Calculated properties

Compound  Symmetry  Method  Energy above the convex hull [meV atom⁻¹]  Atomisation energy per atom [eV atom⁻¹]  Density of states at the Fermi level [per eV per atom]  Sommerfeld constant without mass enhancement [mJ/(mol K²)]  Mass density [g cm⁻³]  Spin-orbit-corrected formation energy per atom [eV atom⁻¹]
Co3 Cr1 Ta2  R-3m, no. 166  r2SCAN  80  5.65  0.82  11.64  12.46  -0.063
Mg3Pt4In  I4/mmm  r2SCAN  3  4.62  0.20  3.76  12.58  -0.799